Calculated properties

According to r2SCAN, RhTe2 in Pa-3 has a bulk modulus of 103 GPa. At the r²SCAN+U level, Co₂F₆K in C2/m, No. 12 shows an energy above the hull (EAH) of 49 meV atom⁻¹ and a crystallographic density D_x of 3.28 g cm⁻³. At the r²SCAN and r²SCAN+rVV10 level, Br₆OSr₄ in P6₃mc, No. 186 (remark: signs depend on the cell's orientation) shows an electro-optical coefficient r51 of -0.58 pm/V, an electro-optical coefficient r13 of -0.27 pm/V and an electro-optical coefficient r33 of -0.10 pm/V. At the r2SCAN level, KFeTiS3 in Cmcm shows a conduction-band effective mass along a of 0.66 m_e, a c-axis electron effective mass of 3.0 m_e and an electron m* (∥ b) of 12 m_e.